C2/c LuNbO4(110) on P42/mnm ZnF2(100)
functional: r2SCAN+rVV10
work of separation: 1.25 J/m²
shortest distance across: 1.94 Å
interface dipole: -1.45 eV

CuSe2(001)/Nb2C(100)
functional: r2SCAN+rVV10
work of separation: 3.45 J/m²
shortest distance across: 2.55 Å
contact potential: 1.74 eV

Sc3InN(111)/Ta4AlC3(0001)
functional: r2SCAN+rVV10
work of separation: 4.40 J/m²
shortest distance across: 2.25 Å
contact potential: -0.34 eV

LuRh2(110)/SrO(100), coincidence cell 2
functional: r2SCAN+rVV10
remark: this method failed a lab check: work of separation
work of separation: 1.76 J/m²

LaAsTe(001)/K2HgO2(001)
functional: r2SCAN+rVV10
work of separation: 0.492 J/m²
shortest distance across: 2.36 Å
interface dipole: 3.57 eV

P42/mnm CoF2(100) on Pnma CaSnO3(001)
functional: r2SCAN+rVV10
work of separation: 2.19 J/m²
shortest distance across: 1.90 Å
interface dipole: 1.59 eV

Cu2HgGeS4(001)/GaAs(100)
functional: r2SCAN+rVV10
work of separation: 1.21 J/m²
shortest distance across: 2.34 Å
interface dipole: -0.46 eV

P21/c TaON(11-1) on Pm-3m KHgF3(100)
functional: r2SCAN+rVV10
work of separation: 1.62 J/m²
shortest distance across: 2.04 Å
interface dipole: 1.48 eV

Fdd2 Ba3P4(010) on P63/mmc InSe(0001)
functional: r2SCAN+rVV10
work of separation: 0.347 J/m²
shortest distance across: 3.25 Å
interface dipole: -1.30 eV

SrTiO3(110)/SnO2(110)
functional: r2SCAN+rVV10
work of separation: 1.07 J/m²
shortest distance across: 2.03 Å
interface dipole: -1.05 eV

ZrN(100)/Mg(0001)
functional: r2SCAN+rVV10
work of separation: 1.29 J/m²
shortest distance across: 2.36 Å
contact potential: -1.78 eV

MoSe2(0001)/rhombohedral Al2O3(0001)
functional: r2SCAN+rVV10
work of separation: 0.48 J/m²
shortest distance across: 2.80 Å
interface dipole: -0.38 eV